1. Sn2PtS4Se2, neutral Sn vacancy (next to 3 S and 3 Se) in a sheet, 27-atom cell: PBEsol (remark: doubtful) E_vac − E_CBM 5.29 eV
2. GeB3 (Imma), holes: HSE06+SOC thermopower at 300 K for a doping level of 1e+18 cm⁻³ 601 uV/K, thermopower at 300 K for a doping level of 1e+19 cm⁻³ 404 uV/K, thermopower at 300 K for a doping level of 1e+20 cm⁻³ 222 uV/K, thermopower at 300 K for a doping level of 1e+21 cm⁻³ 99 uV/K
3. C10H14O4Pt (P-1), +1% biaxial strain in the (001) plane, other dimensions held: rVV10 strain-induced change in total energy 0.192 meV per atom, ⟨σ_∥⟩ (tension positive) 0.314 GPa
4. TlPb2Br5 (I4/mcm): r2SCAN+rVV10 energy separation between the two highest valence bands 0.01 eV
5. CaPd(BO3)2 (R-3), at 300 K: r2SCAN force from third-order IFCs as % of that from second-order IFCs at classical thermal displacements 14, percent 4-phonon contribution to τ⁻¹ of heat-carrying phonons 5, percentage of lattice thermal conductivity from wave-like tunnelling 2
6. La2Ni2Cu3 (C2/m): r2SCAN 400–700 nm absorption cross section per volume of a sphere in water in the small-particle limit 17 μm²/μm³, 700–1350 nm absorption cross section per volume of a sphere in water in the small-particle limit 4.7 μm²/μm³
7. Gd2MnFe2 (Immm): PBEsol lowest q = 0 optical phonon frequency ν_opt (minus sign if imaginary) 99.74 cm^-1
8. MnNiSn (F-43m), (311) surface: r2SCAN surface energy 1.38 J m⁻²
9. Rb3TaPo3Se (R3m): HSE06 calculated band gap 1.80 eV
10. monoclinic RbH2PO4 (P21/c): HSE06 calculated direct gap E_g^dir 7.13 eV, bandgap calculated with spin–orbit coupling (SOC) 7.13 eV
11. SrCl2·2H2O (C2/c), holes: r2SCAN+SOC thermopower at 300 K for a doping level of 1e+18 cm⁻³ 648 uV/K, thermopower at 300 K for a doping level of 1e+19 cm⁻³ 450 uV/K, thermopower at 300 K for a doping level of 1e+20 cm⁻³ 258 uV/K, thermopower at 300 K for a doping level of 1e+21 cm⁻³ 98 uV/K
12. TiVPtZn (F-43m): r2SCAN average QTAIM atomic volume of Ti 10.0 Å3, average QTAIM atomic volume of V 12.1 Å3, average QTAIM atomic volume of Pt 23.8 Å3, average QTAIM atomic volume of Zn 12.8 Å3
13. Sr2Pd3Zn4Al (P-4m2): r2SCAN spectral extent of optical hyperbolicity 0.00 eV, average interband ε₂ between 800 and 2500 nm 42
14. crystalline NbTiN2/amorphous alumina interface, interfacial oxygen 4.5 nm⁻²: r2SCAN (remark: a learned potential made the glass) work function Φ of the detached electrode 5.887 eV
15. Al2Si2O5(OH)4 (Cc): r2SCAN+rVV10 shifted to the HSE06 gap E_onset (direct absorption, α = 1/μm) 7.32 eV, calculated offset of the absorption onset above the band gap 0.18 eV, E_onset (direct absorption, α = 10/μm) 9.16 eV, direct-transition absorption coefficient α(589 nm) 0.00 per μm, maximum theoretical PV efficiency for a 0.5-micrometer-thick absorber (direct absorption only) 0.0 %
16. Ba2Au3GaGe4 (P-4m2): r2SCAN real part of the relative permittivity at 633 nm -2.2, optical dielectric constant (imaginary part, 633 nm) 15
17. BiF5 (C2/c): r2SCAN and r2SCAN+rVV10 static dielectric constant κ 6.8
18. Sc2NbZn6 (P6/mmm): r2SCAN ε″ (interband, 3 eV) 10, ε″ (interband, 5 eV) 9.9
19. Fe6InPb5 (Imm2): SOGGA11 near-Fermi-level density of states (DOS, window half-width ≈ 0.4 eV) 0.880 states/eV per atom, spin polarization P close to the Fermi level -30.40 %, highest spin moment of any atom 2.234 Bohr magnetons, mixing energy relative to FeIn and FePb in the P6/mmm structure -16.69 meV per atom
20. CrAs2 (Pnn2), at 10 GPa: r2SCAN atomic volume 16.3 Å³/atom
21. Ga13Ge23Sb23Se41 glass: r2SCAN+rVV10 (remark: a learned potential made the glass; this method failed its lab check; its conductivities tend to be low) thermal conductivity (Allen-Feldman, 600 K) 0.181 W/mK
22. Fe2Ti2O7 (C2/c): r2SCAN+U net magnetic moment μ 0.00 Bohr magnetons per atom
23. Sr3CoTi2O9 (P-3m1): r2SCAN+U effective mass of holes in the a–b plane 1.9 m₀, m*_h,∥c 1.9 m₀
24. Hf2NiGa3 (Cm): the Boltzmann equation for a metal (r2SCAN, scaled by Ziman's formula, with PBEsol's spin-orbit correction) phonon-limited resistivity at 77 K from the Ziman formula (r2SCAN, including any spin-orbit correction) 6.75 μΩ-cm